Calculated properties

Compound & Space group & Theory & Result \\
\hline
Ta3CuAu2Zn6 & Cmmm & PET-OMat-S (machine-learned potential) & unit cell volume 376.7 Å³; number of formula units Z 2; volume per atom 15.69 Å³ \\
NbIr₂Co & Amm2 & r²SCAN & unit cell volume 223.3 Å³; number of atoms in the cell 16 \\
Mg₇PtGe₂ & P3m1 & r²SCAN & unit cell volume 202.6 Å³; number of formula units Z 1 \\
La2PtAg & P4/mmm & TM & unit cell volume (4 atoms) 101.0 Å³ \\